Formula  Symmetry  Case  Functional  Remark  Result
Mg2CdZnSe4  I-42m, No. 121  missing zinc atom (v_Zn)  HSE06  further charges may be stable  transition level above valence band (+2/0) 0.65 eV; transition level below conduction band (+2/0) 2.06 eV; transition level above valence band (0/-1) 1.17 eV; transition level below conduction band (0/-1) 1.55 eV; transition level above valence band (-1/-2) 1.21 eV; transition level below conduction band (-1/-2) 1.50 eV
Sr2NiCuN  P4/mmm, No. 123  -  r2SCAN  -  elastic constant (C11) 117 GPa; elastic constant (C12) 22.7 GPa; elastic constant (C13) 33.1 GPa; elastic constant (C44) 25.0 GPa; elastic constant (C66) 23.0 GPa
AgBiCoF6  P-31c  -  r2SCAN+U  -  energy above hull 97 meV/atom; density 5.89 g/cm³; formation energy with spin-orbit coupling -2.059 eV/atom
Cu2Al2Te3Se(110) surface  C2, No. 5  Se termination above Al and, on the other side, Cu termination above Te and Cu  r2SCAN+rVV10  -  mean surface energy 0.55 J/m²; mean tensile surface stress averaged over directions 0.1 N/m